DFT results

[r2SCAN meta-GGA] CuCrSnSe4 (Imma): shear modulus = 35.1 GPa, Young's modulus = 90.6 GPa, Poisson ratio = 0.29, density = 5.91 g/cm³, hydrostatic bulk modulus = 72.1 GPa, universal anisotropy index = 0.34 [experimental value: CuCrSnSe4 (cubic, Fd-3m): density = 5.94 g/cm³ (experimental density)]
[HSE06 hybrid DFT] rhombohedral RbIr(PO4)2 (R-3, rhombohedral): sizes of the largest moments within atomic spheres (Ir) = 0.87 μB
[r2SCAN meta-GGA] HfS2Br2 (P-1) (remark: doubtful: it includes the strain energy of another functional's geometry): formation energy = -1.4 eV/atom
[r2SCAN meta-GGA] trigonal Tl3CaCd2F9 (P-3m1, trigonal): energy above hull = 19 meV/atom, cohesive energy = 3.81 eV/atom, density = 6.71 g/cm³, formation energy with spin-orbit coupling = -2.546 eV/atom
[DFT (PBEsol)] orthorhombic bismuth phosphate (Cmcm, orthorhombic): elastic Debye temperature = 328.0 K
[r2SCAN shifted to the HSE06 gap] cubic Rb4SrNp3O12 (Im-3m, cubic): refractive index at long wavelengths = 2.00, electronic permittivity = 4.01, refractive index at 589 nm = 2.06, Abbe number = 22, onset of direct absorption at 1 per μm = 4.11 eV, theoretical onset above band gap = 0.57 eV
[r2SCAN+U] Fe5Nb(PO4)6 (P1): energy above hull = 26 meV/atom, density = 3.52 g/cm³
[r2SCAN+U] rhombohedral Tl2CoGeO6 (R3, rhombohedral): mean Bader basin volume (Tl) = 15.4 Å³, mean Bader basin volume (Co) = 9.0 Å³, mean Bader basin volume (Ge) = 6.2 Å³, mean Bader basin volume (O) = 11.4 Å³
[r2SCAN meta-GGA] orthorhombic BaSnNbN3 (Pna21, orthorhombic): magnetic moment = 0.0 μB/atom
[r2SCAN meta-GGA] orthorhombic Sr2Ag5In4 (Fmmm, orthorhombic): nearest neighbours (Ag–In) = 2.81 Å, nearest neighbours (Sr–In) = 3.43 Å
[HSE06, with r2SCAN's spin-orbit correction] trigonal AgPt2Se3 (P-3m1, trigonal): theoretical band gap in the cell = 0.56 eV
[r2SCAN+rVV10, against HSE06's band edges] triclinic Cs2PbO2 (P-1, triclinic), thallium incorporated on the lead sublattice (TlPb): defect's deepest level, from the nearer band edge = 1.31 eV, dopant acceptor level above the valence-band top = 1.31 eV
[r2SCAN meta-GGA] tetragonal Mg6CuAg (I4/mmm, tetragonal): unscreened plasma energy of free electrons = 7.30 eV, least unscreened plasma energy over polarisations = 7.12 eV, lowest plasmon = 10.72 eV, plasmonic quality −ε1/ε2 at 633 nm = 1.5, sunlight absorbed by an opaque piece = 17 %, daylight through a 10 nm film = 19 %
[r2SCAN, against HSE06's band edges] orthorhombic Ca3GeO (Pnma, orthorhombic), scandium incorporated on the calcium sublattice (ScCa): defect's donor level, below the conduction-band bottom = 0.06 eV, defect's deepest level, from the nearer band edge = 0.06 eV
[r2SCAN meta-GGA] trigonal terbium(III) oxide (P-3m1, trigonal), +1% biaxial strain in the (0001) plane: magnetic moment = 2.4 μB/atom
[Boltzmann equation in r2SCAN+rVV10, with Mg's mass set to 65.4] cubic MgBe3Se4 (P-43m, cubic), temperature: 300, mass of: Mg, mass: 65.4: share of the lattice thermal conductivity that is tunnelling between modes at 300 K by the Boltzmann equation in r2SCAN, with one element's mass changed = 0.75 %, share of the heat-carrying phonons' scattering that is by four-phonon collisions at 300 K by the Boltzmann equation in r2SCAN, with one element's mass changed = 5.6 %, free path beyond which half of the heat is carried at 300 K by the Boltzmann equation in r2SCAN, with one element's mass changed = 176.2 nm, lattice thermal conductivity along a at 300 K by the Boltzmann equation in r2SCAN, with one element's mass changed = 20.28 W/(m K), lattice thermal conductivity along b at 300 K by the Boltzmann equation in r2SCAN, with one element's mass changed = 20.28 W/(m K), lattice thermal conductivity along c at 300 K by the Boltzmann equation in r2SCAN, with one element's mass changed = 20.28 W/(m K)
[DFT (PBEsol)] orthorhombic SrCaPd2Zn (Imm2, orthorhombic): formation energy = -0.6 eV/atom
[r2SCAN+U] monoclinic YCo3O6 (C2/m, monoclinic): distance to the next valence band = 0.13 eV
[r2SCAN meta-GGA] KAlP4O12 (C2/m), at 300 K: median speed (heat carriers along the best direction) = 2.0 km/s
[r2SCAN+SOC] orthorhombic BaMnO2I (Cmcm, orthorhombic): orbital moments (spins along b, Mn) = -0.018 μB, orbital moments (spins along b, I) = 0.000 μB
[HSE06 hybrid DFT] La2Cu3Al (P63/mmc), (10-10) surface, 9.6 Å film: theoretical band gap = 0.0 eV
[r2SCAN+rVV10 shifted to the HSE06 gap] monoclinic Ba(SeH)I (C2/m, monoclinic): refractive index at long wavelengths = 1.91, electronic permittivity = 3.64, refractive index at 589 nm = 1.97, birefringence at long wavelengths = 0.023, birefringence at 589 nm = 0.028, Abbe number = 22
[r2SCAN meta-GGA] cubic LaZn3Ti4O12 (Im-3, cubic): mean field temperature = 107 K, Curie Weiss temperature = 107 K
[r2SCAN with HSE06 band edges] Hf3Ti deposited on Al2O3 (remark: a learned potential made the glass; doubtful): hole barrier = 4.69 eV